- YHfRu2 (Fm-3m): r²SCAN unit-cell volume (16 atoms) 288.2 Å³
- Ga (Pa-3): MACE-MPA-0 (machine-learned potential) unit-cell volume 154.7 Å³, number of atoms in the cell 8